Simulation summary

DFT-r2SCAN gives NiTi6N3 (P21/m) a spectral reflectance R(λ) at 450 nm of 48 %, a spectral reflectance R(λ) at 550 nm of 51 %, a spectral reflectance R(λ) at 633 nm of 52 % and a spectral reflectance R(λ) at 650 nm of 52 %.
r2SCAN+rVV10 predicts that monoclinic TiNbSe4 (C2/m) has a spectral reflectance R(λ) at 450 nm of 26 %, a spectral reflectance R(λ) at 550 nm of 31 %, a spectral reflectance R(λ) at 633 nm of 41 % and a spectral reflectance R(λ) at 650 nm of 43 %.
DFT-r2SCAN gives orthorhombic HfNiAu (Cmcm) a spectral reflectance R(λ) at 450 nm of 49 %, a spectral reflectance R(λ) at 550 nm of 44 %, a spectral reflectance R(λ) at 633 nm of 42 % and a spectral reflectance R(λ) at 650 nm of 42 %.
DFT-r2SCAN predicts that MgNiAs (Pnma) has a spectral reflectance R(λ) at 450 nm of 44 %, a spectral reflectance R(λ) at 550 nm of 39 %, a spectral reflectance R(λ) at 633 nm of 35 % and a spectral reflectance R(λ) at 650 nm of 34 %.
DFT-r2SCAN gives rhombohedral La2Mg12Ag5 (R-3m) a spectral reflectance R(λ) at 450 nm of 54 %, a spectral reflectance R(λ) at 550 nm of 65 %, a spectral reflectance R(λ) at 633 nm of 70 % and a spectral reflectance R(λ) at 650 nm of 70 %.
DFT-r2SCAN gives Ni5SnB (P4/mmm) a spectral reflectance R(λ) at 450 nm of 57 %, a spectral reflectance R(λ) at 550 nm of 61 %, a spectral reflectance R(λ) at 633 nm of 60 % and a spectral reflectance R(λ) at 650 nm of 59 %.
DFT-r2SCAN predicts that tetragonal RhAg8 (I4/mmm) has a spectral reflectance R(λ) at 450 nm of 66 %, a spectral reflectance R(λ) at 550 nm of 74 %, a spectral reflectance R(λ) at 633 nm of 75 % and a spectral reflectance R(λ) at 650 nm of 74 %.
DFT-r2SCAN predicts that orthorhombic SrSn (Cmcm) has a spectral reflectance R(λ) at 450 nm of 46 %, a spectral reflectance R(λ) at 550 nm of 44 %, a spectral reflectance R(λ) at 633 nm of 45 % and a spectral reflectance R(λ) at 650 nm of 43 %.
DFT-r2SCAN gives Sc2SiSe (P4/mmm) a spectral reflectance R(λ) at 450 nm of 40 %, a spectral reflectance R(λ) at 550 nm of 40 %, a spectral reflectance R(λ) at 633 nm of 40 % and a spectral reflectance R(λ) at 650 nm of 39 %.
DFT-r2SCAN predicts that LaYMg6 (R-3m) has a spectral reflectance R(λ) at 450 nm of 66 %, a spectral reflectance R(λ) at 550 nm of 63 %, a spectral reflectance R(λ) at 633 nm of 56 % and a spectral reflectance R(λ) at 650 nm of 55 %.
DFT-r2SCAN gives orthorhombic BaMg5In7 (Imm2) a spectral reflectance R(λ) at 450 nm of 78 %, a spectral reflectance R(λ) at 550 nm of 75 %, a spectral reflectance R(λ) at 633 nm of 73 % and a spectral reflectance R(λ) at 650 nm of 72 %.
DFT-r2SCAN predicts that tetragonal ScCo2NiB (P4/mmm) has a spectral reflectance R(λ) at 450 nm of 47 %, a spectral reflectance R(λ) at 550 nm of 54 %, a spectral reflectance R(λ) at 633 nm of 53 % and a spectral reflectance R(λ) at 650 nm of 53 %.
r2SCAN+rVV10 gives monoclinic AuSn2GeTe4 (P2/m) a spectral reflectance R(λ) at 450 nm of 72 %, a spectral reflectance R(λ) at 550 nm of 69 %, a spectral reflectance R(λ) at 633 nm of 68 % and a spectral reflectance R(λ) at 650 nm of 68 %.
DFT-r2SCAN predicts that monoclinic La3Cu2In3 (C2/m) has a spectral reflectance R(λ) at 450 nm of 51 %, a spectral reflectance R(λ) at 550 nm of 60 %, a spectral reflectance R(λ) at 633 nm of 59 % and a spectral reflectance R(λ) at 650 nm of 59 %.
DFT-r2SCAN gives cubic YRhCu4 (F-43m) a spectral reflectance R(λ) at 450 nm of 55 %, a spectral reflectance R(λ) at 550 nm of 62 %, a spectral reflectance R(λ) at 633 nm of 54 % and a spectral reflectance R(λ) at 650 nm of 54 %.
DFT-r2SCAN gives Mg4PdAg3 (P4/mmm) a spectral reflectance R(λ) at 450 nm of 73 %, a spectral reflectance R(λ) at 550 nm of 69 %, a spectral reflectance R(λ) at 633 nm of 72 % and a spectral reflectance R(λ) at 650 nm of 73 %.
DFT-r2SCAN predicts that cubic ZrCuAgIn (F-43m) has a spectral reflectance R(λ) at 450 nm of 44 %, a spectral reflectance R(λ) at 550 nm of 39 %, a spectral reflectance R(λ) at 633 nm of 48 % and a spectral reflectance R(λ) at 650 nm of 50 %.
DFT-r2SCAN gives cubic YMgPdCu (F-43m) a spectral reflectance R(λ) at 450 nm of 26 %, a spectral reflectance R(λ) at 550 nm of 56 %, a spectral reflectance R(λ) at 633 nm of 78 % and a spectral reflectance R(λ) at 650 nm of 80 %.
DFT-r2SCAN predicts that monoclinic Ca2In3Ga2 (C2/m) has a spectral reflectance R(λ) at 450 nm of 65 %, a spectral reflectance R(λ) at 550 nm of 68 %, a spectral reflectance R(λ) at 633 nm of 69 % and a spectral reflectance R(λ) at 650 nm of 69 %.
DFT-r2SCAN gives monoclinic Au8GaAl2 (C2/m) a spectral reflectance R(λ) at 450 nm of 65 %, a spectral reflectance R(λ) at 550 nm of 67 %, a spectral reflectance R(λ) at 633 nm of 67 % and a spectral reflectance R(λ) at 650 nm of 67 %.
DFT-r2SCAN predicts that hexagonal SrAuAs (P6_3/mmc) has a spectral reflectance R(λ) at 450 nm of 45 %, a spectral reflectance R(λ) at 550 nm of 49 %, a spectral reflectance R(λ) at 633 nm of 41 % and a spectral reflectance R(λ) at 650 nm of 39 %.
r2SCAN+rVV10 gives rhombohedral ordered Zr0.25Ti0.75Se2 (R-3m) a spectral reflectance R(λ) at 450 nm of 26 %, a spectral reflectance R(λ) at 550 nm of 32 %, a spectral reflectance R(λ) at 633 nm of 47 % and a spectral reflectance R(λ) at 650 nm of 50 %.
DFT-r2SCAN predicts that NdIr2Si2 (I4/mmm) has a spectral reflectance R(λ) at 450 nm of 44 %, a spectral reflectance R(λ) at 550 nm of 43 %, a spectral reflectance R(λ) at 633 nm of 48 % and a spectral reflectance R(λ) at 650 nm of 48 %.
DFT-r2SCAN predicts that tetragonal Y2Ni3IrP4 (P-4m2) has a spectral reflectance R(λ) at 450 nm of 51 %, a spectral reflectance R(λ) at 550 nm of 50 %, a spectral reflectance R(λ) at 633 nm of 48 % and a spectral reflectance R(λ) at 650 nm of 47 %.